Calculated properties

| formula | symmetry | case | theory | calculated band gap [eV] | measured |
|---|---|---|---|---|---|
| CaYGaSi | Amm2 | - | HSE03 | 0.00 | - |
| C$_{19}$H$_{14}$O$_{2}$ | P$\bar{1}$ | - | r²SCAN+rVV10 | 3.50 | - |
| CsHgAl2I8 | P-3 | - | DFT-HSE06 | 0.70 | - |
| KMnCl3 | Pm-3m | - | DFT-PBEsol | 2.31 | - |
| α-Bi$_{2}$O$_{3}$ | - | ε_[100] = -1%, uniaxial | DFT-HSE06 | 3.35 | unstrained Bi2O3 (P21/c): band gap 2.8 eV (approximate) |
| SnRuIrO6 | P42nm | - | DFT-HSE06 | 1.55 | - |
| Mg$_{2}$Zn$_{5}$Al$_{2}$O$_{14}$H$_{14}$Br$_{4}$Cl$_{2}$F$_{4}$ | P1 | - | r²SCAN+rVV10 | 2.39 | - |
| Sr3WCr2MnCu2 | Cmcm | - | DFT-r2SCAN | 0.00 | - |
| InAu$_{2}$Sb | R$\bar{3}$m | ε_[1$\bar{1}$00] = +0.8%, uniaxial | mBEEF | 0.00 | - |
| infinite-layer SrCuO2 | P4/mmm | -3.6% biaxial strain in the (100) plane | DFT (LDA) | 0.00 | unstrained SrCuO2 (phase not stated): optical gap 1.8 eV (charge-transfer gap) |
| Ba2HoNbO6 | Fm-3m | (110) surface, 8.9 Å film | DFT-HSE06 | 2.97 | - |
| LuRhF$_{6}$ | Fm$\bar{3}$m | - | DFT-HSE06 | 4.41 | - |